Calculated properties

crystal  symmetry  case  functional  remark  result
CdGeTe2  P3m1  -  r2SCAN+rVV10  -  bulk modulus 41 GPa
RbGa(SeO4)2  C2/m  -  r2SCAN  -  hole mass (along b) 1.6 m_e; hole mass (at 6° from [10−1]) 5.8 m_e; hole mass (at 6° from [101]) 18 m_e
ZnIn2SiN4  I-42m  at the lattice parameters of ZnIn2GeN4  MACE-MPA-0+D3(BJ) (machine-learned potential)  -  lowest optical phonon at the zone centre (negative if imaginary) 129.5 cm⁻¹
SrMg30CrO32  P4/mmm  -  r2SCAN+U  -  electron density of states mass 0.26 m_e; effective density of conduction states at 300 K 3.3e+18 per cm³; distance to the next conduction band of its spin 0.67 eV; distance to the conduction bottom of the other spin 0.12 eV; hole mass 43 m_e; hole density of states mass 8.0 m_e
francisite-type BiCu3O2(SeO3)2I  -  -  r2SCAN+rVV10  -  site moments (I) 0.04 μB
VMo5  Cmmm  -  r2SCAN  -  reflectance (450 nm) 57 %; reflectance (550 nm) 59 %; reflectance (633 nm) 60 %; reflectance (650 nm) 61 %
Mg3Ir5Si2  P4/mbm  -  r2SCAN  -  unscreened plasma energy of free electrons 3.90 eV; least unscreened plasma energy over polarisations 3.07 eV; lowest plasmon 20.61 eV; plasmonic quality −ε1/ε2 at 633 nm 0.08; sunlight absorbed by an opaque piece 41 %; daylight through a 10 nm film 33 %
NaMg3(HAsO4)2(AsO4)  C2/c  -  r2SCAN  -  energy above hull 0.0 meV/atom; cohesive energy 4.51 eV/atom; density 3.72 g/cm³
Ba3AcSb3  Cc  -  r2SCAN+rVV10  -  energy above hull 0.0 meV/atom; cohesive energy 4.09 eV/atom; density 6.02 g/cm³; formation energy with spin-orbit coupling -1.396 eV/atom
Pd4PtCu  P2/m  -  r2SCAN  -  site moments (Pt) 0.20 μB
Ba2CuUO6  I4/mmm  -  r2SCAN  -  volume 14.9 Å³/atom
LaSnOS2  P4/nmm  -  r2SCAN  -  wavelength (dip in reflectance) 460 nm; reflectance (dip in reflectance) 20 %
Cr2NiIr2  C2/m  -  r2SCAN  -  calculated band gap with spin-orbit coupling 0.00 eV
Ti3Zr/amorphous hafnium oxide stack  -  -  r2SCAN  a learned potential made the glass  work function of the parted electrode 3.56 eV; unrelaxed work of separation 3.86 J/m²
Pt5SnP  P4/mmm  -  r2SCAN  -  interband ε2 (0.5 eV) 20; interband ε2 (0.75 eV) 36; interband ε2 (1 eV) 28; interband ε2 (1.25 eV) 28; interband ε2 (1.5 eV) 29; interband ε2 (2 eV) 21
VMn2PdP2  Pmc2_1  -  r2SCAN  -  shear modulus 64 GPa; Young's modulus 159 GPa
K2(NO3)(N3)  P-42_1m  -  HSE06  -  calculated least direct gap 3.51 eV
Cd7Se3Te4  R3m  -  Stillinger-Weber (force field)  -  lowest optical phonon at the zone centre (negative if imaginary) 24.26 cm⁻¹
In7N3As3Sb  Imm2  -0.8% strain applied along the [001] axis  PBEsol  -  lowest optical phonon at the zone centre (negative if imaginary) 24.08 cm⁻¹
BaLaCuTe2Se  Cmcm  -  r2SCAN+rVV10  -  mean on site force constant (Ba) 56 N/m; mean on site force constant (La) 115 N/m; mean on site force constant (Cu) 37 N/m; mean on site force constant (Te) 84 N/m; mean on site force constant (Se) 86 N/m
Li5RuO6  C2/m  -  r2SCAN  -  states at the Fermi level per eV per atom of its element (Ru 4d) 1.41; states at the Fermi level per eV per atom of its element (O 2p) 0.36
MnAuAsO  P4/nmm  -  HSE06  -  calculated band gap 0.00 eV
Na4Pa3TaN8  R-3m  -  r2SCAN  -  electron density of states mass 7.9 m_e; effective density of conduction states at 300 K 5.5e+20 per cm³; distance to the next conduction band 0.05 eV; hole mass 0.84 m_e; hole density of states mass 1.8 m_e; effective density of valence states at 300 K 5.9e+19 per cm³
VSi2O6  C2/c  -  CHGNet 0.3.0 (machine-learned potential)  -  shear modulus (Hill average) 27.88 GPa; Young's modulus (Hill average) 74.23 GPa; Poisson's ratio (Hill average) 0.331; longitudinal speed of sound in a polycrystal 5.885 km/s; transverse speed of sound in a polycrystal 2.955 km/s; elastic Debye temperature 434.2 K
C10H5BrF6O3S  P-1  -  r2SCAN+rVV10  -  electrons per atom (filled shells, C 2p) 2.4; band centre from the valence band top (filled shells, C 2p) -5.01 eV; electrons per atom (filled shells, H 1s) 0.7; band centre from the valence band top (filled shells, H 1s) -5.40 eV; electrons per atom (filled shells, O 2p) 4.5; band centre from the valence band top (filled shells, O 2p) -4.56 eV
Sc2Zr2N3  C2/m  -  r2SCAN  -  mean Bader charge (Sc) 1.67 e; mean Bader charge (Zr) 1.28 e; mean Bader charge (N) -1.97 e
PbS2 (lead(IV) sulfide)  I4/mcm  free carriers (electrons)  r2SCAN+SOC  The undoped crystal's own electrons and holes change the coefficient by 10 μV/K or more up to 10¹⁹ per cm³ at 300 K, up to 10¹⁹ at 600 K and up to 10²⁰ at 900 K, and the second set's often at heavier doping and lower temperature too. Those values hang on the gap, and on giving electrons and holes the same relaxation time. r2SCAN usually makes a gap too narrow. HSE06 gives these bands a gap of 0.25 eV  Seebeck coefficient at 300 K (doping 1e+18 per cm³) -108 μV/K; Seebeck coefficient at 300 K (doping 1e+19 per cm³) -190 μV/K; Seebeck coefficient at 300 K (doping 1e+20 per cm³) -68 μV/K
CaZn2N2  P-3m1  temp. 300 K  r2SCAN  -  lattice thermal conductivity within one 100 nm grain (a) 6.3 W/(m K); lattice thermal conductivity within one 100 nm grain (b) 6.3 W/(m K); lattice thermal conductivity within one 100 nm grain (c) 5.4 W/(m K)
KCN (potassium cyanide)  Pmmn  -  rev-vdW-DF2  -  calculated band gap 5.07 eV
CuTi4S8  F-43m  -  r2SCAN  -  superconducting gap 0.23 meV; gap spread 110 %; London penetration depth 120 nm; coherence length 160 nm; Sommerfeld coefficient with phonon enhancement 20 mJ/(K² mol of formula units); states of both spins at Fermi level 0.44 per eV per atom
Pd2TiAl  P4/mmm  -  r2SCAN  -  mean field temperature 382 K; Curie Weiss temperature 360 K; magnon bandwidth 534 meV
F-43m AlAs(110) on P-4m2 AlGaAs2(112) [zincblende (110)], fit 4  -  -  r2SCAN+rVV10  this method missed its lab check  valence offset (film less substrate) -0.26 eV; conduction offset (film less substrate) 0.04 eV